First-principles data

r²SCAN + SOC predicts that hole carriers in KYTe2 (R-3m, rhombohedral) has a thermoelectric power at 600 K and a carrier density of 1e+18 cm⁻³ of 504 μV/K, a thermoelectric power at 600 K and a carrier density of 1e+19 cm⁻³ of 309 μV/K, a thermoelectric power at 600 K and a carrier density of 1e+20 cm⁻³ of 140 μV/K and a thermoelectric power at 600 K and a carrier density of 1e+21 cm⁻³ of 49 μV/K.